Task: estimate the MACE-MPA-0 (machine-learned potential) result for HfTiZr2S8 (space group I-42m).
Answer: cell volume V (24 atoms) 495.5 Å³